Calculated properties

Y₃RhPt₂In₂Ge (Amm2) by r2SCAN → field gradient Vzz (Ge) -4.15 ×10²¹ V/m², field gradient's asymmetry (Ge) 0.50, quadrupole coupling size (Ge) 19.7 MHz, highest NQR line (Ge) 3.21 MHz
KYTiO₄ (Pbcm) by r2SCAN → field gradient Vzz (K) 1.37 ×10²¹ V/m², field gradient's asymmetry (K) 0.10, quadrupole coupling size (K) 1.99 MHz, highest NQR line (K) 0.997 MHz, field gradient Vzz (Y) 9.67 ×10²¹ V/m², field gradient's asymmetry (Y) 0.56
CaCr(PO₄)₂ (C2/m) by r2SCAN+U → field gradient Vzz (Ca) -3.86 ×10²¹ V/m², field gradient's asymmetry (Ca) 0.74, quadrupole coupling size (Ca) 3.81 MHz, highest NQR line (Ca) 0.768 MHz, field gradient Vzz (Cr) 7.23 ×10²¹ V/m², field gradient's asymmetry (Cr) 0.49
CrFe₂Ni (I4/mmm) by r2SCAN → field gradient Vzz (Ni) -3.65 ×10²¹ V/m², field gradient's asymmetry (Ni) 0.00, quadrupole coupling size (Ni) 14.3 MHz, highest NQR line (Ni) 7.15 MHz
AgGeTeS (Cm) by r2SCAN+rVV10 → field gradient Vzz (Ag) 8.67 ×10²¹ V/m², field gradient's asymmetry (Ag) 0.43, field gradient Vzz (Ge) -10.7 ×10²¹ V/m², field gradient's asymmetry (Ge) 0.01, quadrupole coupling size (Ge) 50.9 MHz, highest NQR line (Ge) 8.48 MHz
PaTaVO₆ (P-31c) by r2SCAN+U → field gradient Vzz (Ta) 19.7 ×10²¹ V/m², field gradient's asymmetry (Ta) 0.00, quadrupole coupling size (Ta) 1510 MHz, highest NQR line (Ta) 324 MHz, field gradient Vzz (V) 0.63 ×10²¹ V/m², field gradient's asymmetry (V) 0.00
EuRhIn (Pnma) by r2SCAN → field gradient Vzz (Eu) 6.06 ×10²¹ V/m², field gradient's asymmetry (Eu) 0.13, quadrupole coupling size (Eu) 132 MHz, highest NQR line (Eu) 39.5 MHz, field gradient Vzz (Rh) -5.46 ×10²¹ V/m², field gradient's asymmetry (Rh) 0.79
Cs₂AgInAt₆ (Fm-3m) by r2SCAN+rVV10 → field gradient Vzz (Cs) 0.00 ×10²¹ V/m², field gradient Vzz (Ag) 0.00 ×10²¹ V/m², field gradient Vzz (In) 0.00 ×10²¹ V/m², field gradient Vzz (At) 113 ×10²¹ V/m², field gradient's asymmetry (At) 0.00
Ba2Ni2Au (Immm) by r2SCAN → field gradient Vzz (Ba) -5.89 ×10²¹ V/m², field gradient's asymmetry (Ba) 0.94, quadrupole coupling size (Ba) 33.6 MHz, highest NQR line (Ba) 19.1 MHz, field gradient Vzz (Ni) 4.60 ×10²¹ V/m², field gradient's asymmetry (Ni) 0.57
SrCdP₂O₇ (P2₁/c) by r2SCAN → field gradient Vzz (Sr) -1.46 ×10²¹ V/m², field gradient's asymmetry (Sr) 0.87, quadrupole coupling size (Sr) 10.8 MHz, highest NQR line (Sr) 1.68 MHz, field gradient Vzz (Cd) 12.4 ×10²¹ V/m², field gradient's asymmetry (Cd) 0.30
ordered Ag₂Te₀.₅S₀.₅ (Imma) by r2SCAN → field gradient Vzz (Te) 13.3 ×10²¹ V/m², field gradient's asymmetry (Te) 0.55, field gradient Vzz (S) 0.64 ×10²¹ V/m², field gradient's asymmetry (S) 0.69, quadrupole coupling size (S) 1.08 MHz, highest NQR line (S) 0.581 MHz
CoCl₃F₄ (P-1) by r2SCAN+U+rVV10 → field gradient Vzz (Co) 17.8 ×10²¹ V/m², field gradient's asymmetry (Co) 0.10, quadrupole coupling size (Co) 181 MHz, highest NQR line (Co) 38.8 MHz
FeAs (iron arsenide) (P6₃/mmc) by r2SCAN → field gradient Vzz (Fe) -2.60 ×10²¹ V/m², field gradient's asymmetry (Fe) 0.30, field gradient Vzz (As) 5.13 ×10²¹ V/m², field gradient's asymmetry (As) 0.95, quadrupole coupling size (As) 38.6 MHz, highest NQR line (As) 22.0 MHz
Hf₃Te₂ (I4/mmm) by r2SCAN+rVV10 → field gradient Vzz (Te) 8.84 ×10²¹ V/m², field gradient's asymmetry (Te) 0.00
Na3CaIn3Cl8 (R-3m) by r2SCAN+rVV10 → field gradient Vzz (Na) 0.139 ×10²¹ V/m², field gradient's asymmetry (Na) 0.79, quadrupole coupling size (Na) 0.350 MHz, highest NQR line (Na) 0.192 MHz, field gradient Vzz (Ca) 0.31 ×10²¹ V/m², field gradient's asymmetry (Ca) 0.00
CaZnVF₆ (P-31c) by r2SCAN+U → field gradient Vzz (F) -5.68 ×10²¹ V/m², field gradient's asymmetry (F) 0.30
SrScZn17 (R3m) by r2SCAN → field gradient Vzz (Sr) -0.06 ×10²¹ V/m², field gradient's asymmetry (Sr) 0.00, quadrupole coupling size (Sr) 0.435 MHz, highest NQR line (Sr) 0.073 MHz, field gradient Vzz (Sc) -0.41 ×10²¹ V/m², field gradient's asymmetry (Sc) 0.00
HfNb₂Si (Cmcm) by r2SCAN → field gradient Vzz (Hf) -7.84 ×10²¹ V/m², field gradient's asymmetry (Hf) 0.73, quadrupole coupling size (Hf) 639 MHz, highest NQR line (Hf) 129 MHz, field gradient Vzz (Nb) 4.54 ×10²¹ V/m², field gradient's asymmetry (Nb) 0.66
Sr₃AsN (Imma) by r2SCAN+rVV10 → field gradient Vzz (As) -1.60 ×10²¹ V/m², field gradient's asymmetry (As) 0.48, quadrupole coupling size (As) 12.0 MHz, highest NQR line (As) 6.23 MHz, field gradient Vzz (N) -0.33 ×10²¹ V/m², field gradient's asymmetry (N) 0.63
TiCu₄Sn (F-43m) by r2SCAN → field gradient Vzz (Ti) 0.00 ×10²¹ V/m², field gradient Vzz (Cu) -4.98 ×10²¹ V/m², field gradient's asymmetry (Cu) 0.00, quadrupole coupling size (Cu) 26.5 MHz, highest NQR line (Cu) 13.3 MHz, field gradient Vzz (Sn) 0.00 ×10²¹ V/m²
YHg3 (P63/mmc) by r2SCAN → field gradient Vzz (Y) 1.40 ×10²¹ V/m², field gradient's asymmetry (Y) 0.00
ScHfIr₄Si₂ (Amm2) by r2SCAN → field gradient Vzz (Sc) -1.21 ×10²¹ V/m², field gradient's asymmetry (Sc) 0.32, quadrupole coupling size (Sc) 6.46 MHz, highest NQR line (Sc) 1.37 MHz
CeRhPb (P-62m) by r2SCAN → field gradient Vzz (Pb) -13.4 ×10²¹ V/m², field gradient's asymmetry (Pb) 0.83
Na₂NbSe₃ (P-1) by r2SCAN → field gradient Vzz (Nb) 6.15 ×10²¹ V/m², field gradient's asymmetry (Nb) 0.31, quadrupole coupling size (Nb) 47.6 MHz, highest NQR line (Nb) 7.87 MHz